First-principles data

Formula, Symmetry, Method, Remark, Result, observed
anapaite (Ca2Fe(PO4)2·4H2O), -, HSE06 hybrid DFT, -, calculated direct band gap 4.46 eV, -
CuInGeS4, I-4, r2SCAN meta-GGA, -, calculated direct band gap 1.56 eV, -
tetragonal AgCd2InS4, I-42m, HSE06 hybrid DFT, -, calculated direct band gap 1.76 eV; calculated band gap including spin-orbit coupling 1.75 eV, -
orthorhombic CaLaCuTe3, Cmcm, HSE06 hybrid DFT, -, calculated direct band gap 1.59 eV; calculated band gap including spin-orbit coupling 1.06 eV; calculated Eg^dir (with SOC) 1.40 eV, -
rhombohedral EuY(BO3)2, R-3, HSE06 hybrid DFT, -, calculated direct band gap 3.07 eV, -
C14H6Dy2K2O18, P-1, r2SCAN+rVV10, 4f levels left out, calculated direct band gap 3.47 eV, -
orthorhombic ordered Ba2.5Sr0.5As2, Immm, HSE06 hybrid DFT, -, calculated direct band gap 0.25 eV; calculated band gap including spin-orbit coupling 0.21 eV; calculated Eg^dir (with SOC) 0.22 eV, -
CuCoF6, P-1, r2SCAN+U, -, calculated direct band gap 1.85 eV, -
triclinic LaPd2VO6, P-1, r2SCAN meta-GGA, -, calculated direct band gap 0.30 eV, -
trigonal CaAgScCl6, P-31c, HSE06 hybrid DFT, -, calculated direct band gap 4.48 eV; calculated band gap including spin-orbit coupling 4.40 eV, -
AlSi3C3N, P3m1, HSE06 hybrid DFT, -, calculated direct band gap 4.29 eV, -
inverse spinel Zn2SnO4, Imma, HSE06 hybrid DFT, -, calculated direct band gap 2.86 eV, -
monoclinic K2InBiO, P21/m, HSE06 hybrid DFT, -, calculated direct band gap 0.77 eV; calculated band gap including spin-orbit coupling 0.46 eV; calculated Eg^dir (with SOC) 0.46 eV, -
tetragonal CdBeGe2N4, I-4, HSE06 hybrid DFT, -, calculated direct band gap 2.99 eV, -
orthorhombic Sc2S2BrCl, Pmm2, HSE06 hybrid DFT, -, calculated direct band gap 3.10 eV; calculated band gap including spin-orbit coupling 3.03 eV, -
TlNpWO6, C2/m, HSE06 hybrid DFT, -, calculated direct band gap 2.01 eV, -
monoclinic NaYCoWO6, P21, r2SCAN+U, -, calculated direct band gap 2.95 eV; calculated band gap including spin-orbit coupling 2.85 eV, -
triclinic Mg(CH2N5)2·4H2O, P-1, HSE06 hybrid DFT, -, calculated direct band gap 5.34 eV; calculated band gap including spin-orbit coupling 5.34 eV, -
tetragonal Tl2ZnPdF6, P4/mmm, HSE06 hybrid DFT, -, calculated direct band gap 3.66 eV, -
cubic HfRuIrGa, F-43m, HSE06 hybrid DFT, -, calculated direct band gap 0.19 eV; calculated band gap including spin-orbit coupling 0.07 eV; calculated Eg^dir (with SOC) 0.13 eV, -
monoclinic Na2BaCuV2O8, C2/c, HSE06 hybrid DFT, -, calculated direct band gap 3.92 eV, -
tetragonal Mg2SnSiAs4, I-4, HSE06 hybrid DFT, -, calculated direct band gap 1.90 eV, -
monoclinic InGaSnO5, P2/m, HSE06 hybrid DFT, -, calculated direct band gap 3.26 eV; calculated band gap including spin-orbit coupling 3.26 eV; calculated Eg^dir (with SOC) 3.26 eV, -
tetragonal SnSe2, I-42d, HSE06 hybrid DFT, -, calculated direct band gap 2.00 eV; calculated band gap including spin-orbit coupling 1.90 eV; calculated Eg^dir (with SOC) 1.90 eV, "SnSe2 (CdI2 type (C6), P-3m1): smallest direct gap = 1.62 eV (direct transition, optical absorption); SnSe2 (P-3m1): band gap = 1.02 eV"